With DFT (r2SCAN), we obtain for the 99Ru Mössbauer spectrum of RbFeRu2O8 (C2/m) an isomer shift against Ru metal (Ru) of 0.44 mm/s, a quadrupole coupling (Ru) of 0.41 mm/s, a field gradient Vzz (Ru) of 5.35 ×10²¹ V/m² and a field gradient's asymmetry (Ru) of 0.36.
Calculations on 99Ru Mössbauer spectroscopy of Ba2RuRhSi2 (P-4m2, #115) with r²SCAN+rVV10 yield an isomer shift against Ru metal (Ru) of -0.31 mm/s, a quadrupole coupling (Ru) of 0.41 mm/s, a field gradient Vzz (Ru) of 5.33 ×10²¹ V/m² and a field gradient's asymmetry (Ru) of 0.00.
With DFT (r2SCAN), we obtain for the 99Ru Mössbauer spectrum of Rb2KRuO4 (C2) an isomer shift against Ru metal (Ru) of 0.23 mm/s, a quadrupole coupling (Ru) of 0.15 mm/s, a field gradient Vzz (Ru) of 1.99 ×10²¹ V/m² and a field gradient's asymmetry (Ru) of 0.94.
Calculations on 99Ru Mössbauer spectroscopy of CsRuH2F8 (C2/m, #12) with DFT (r2SCAN) yield an isomer shift against Ru metal (Ru) of 0.08 mm/s, a quadrupole coupling (Ru) of 0.28 mm/s, a field gradient Vzz (Ru) of 3.65 ×10²¹ V/m² and a field gradient's asymmetry (Ru) of 0.33.